DFT results

## Mn2Te3 in P63/mcm
r2SCAN meta-GGA results
net moment per formula unit: 7.05 μB

## La2OSe2 in P21/c, #14
r2SCAN meta-GGA results
net moment per formula unit: 0.00 μB

## ScMnSi in Pnma, #62
r2SCAN meta-GGA results
net moment per formula unit: 0.00 μB

## CuNiVO4 in Cmcm, #63
PBE+U results
net moment per formula unit: 0.00 μB

## RbScHBP2O9 in P-1, #2
r2SCAN meta-GGA results
net moment per formula unit: 0.00 μB

## Ca2Pd2Sb in C2/c, #15
r2SCAN meta-GGA results
net moment per formula unit: 0.00 μB

## RbCuCl2 in C2/m, #12
r2SCAN+rVV10 results
net moment per formula unit: 0.00 μB

## V2OSe2 in I4/mmm, #139
GGA-PBE results
net moment per formula unit: 0.00 μB

## HfTiSi2 in Amm2
r2SCAN meta-GGA results
net moment per formula unit: 0.00 μB

## Y26Ni4Co9PdSi13I25 in R3, #146
r2SCAN meta-GGA results
remark: the magnetic order is undecided
net moment per formula unit: 5.76 μB

## Ta5Ni4P4 in I4/m, #87
r2SCAN meta-GGA results
net moment per formula unit: 0.00 μB

## Ba9Pd6O2 in R3, #146
r2SCAN meta-GGA results
net moment per formula unit: 0.00 μB

## Rb3CuC4 in R-3m, #166
r2SCAN meta-GGA results
net moment per formula unit: 0.00 μB

## triplite lithium copper fluorosulfate
r2SCAN meta-GGA results
net moment per formula unit: 0.00 μB

## UPS in P4/nmm, #129
r2SCAN meta-GGA results
net moment per formula unit: 2.49 μB

## CoNi5Pt in Cm, #8
r2SCAN meta-GGA results
net moment per formula unit: 6.03 μB

## Tl2PdBr6 in Fm-3m
r2SCAN+rVV10 results
net moment per formula unit: 0.00 μB

## KCu4S3 in P63/mmc, #194
r2SCAN meta-GGA results
net moment per formula unit: 0.00 μB

## Fe3Co in Cmmm, #65
r2SCAN meta-GGA results
net moment per formula unit: 9.78 μB

## TiVCoAl in F-43m, #216
r2SCAN meta-GGA results
net moment per formula unit: 3.0 μB

## RhMn in Pm-3m, #221
WC results
remark: not the ground state
net moment per formula unit: 0.00 μB

## NiFeSb in F-43m
r2SCAN meta-GGA results
remark: not the ground state
net moment per formula unit: 3.95 μB

## FeSb2 in Pa-3
DFT-LDA results
remark: another spin order may be lower
net moment per formula unit: 1.46 μB

## Sr4CaO5 in C2/m
HSE06 hybrid DFT results
net moment per formula unit: 0.00 μB

## NpMn2 in Fd-3m, #227
r2SCAN+SOC results
net moment per formula unit: 3.32 μB

## β-copper(II) pyroarsenate
r2SCAN meta-GGA results
net moment per formula unit: 0.00 μB

## brunogeierite (GeFe2O4)
revPBE results
remark: other calculations of this phase find no net moment
net moment per formula unit: 8.00 μB

## α-aluminium oxide in R-3c, #167
r2SCAN+rVV10 results
net moment per formula unit: 0.00 μB

## Mn2TiMoO7 in Cm, #8
r2SCANh results
remark: another spin order may be lower
net moment per formula unit: 10.00 μB

## Mg3B2O2 in R-3m
rev-vdW-DF2 results
net moment per formula unit: 0.00 μB

## Na2PdC2 in Pnnm, #58
r2SCAN meta-GGA results
net moment per formula unit: 0.00 μB

## Sr6Ni5O15 in R-3, #148
r2SCAN+U results
remark: the magnetic order is undecided
net moment per formula unit: 2.00 μB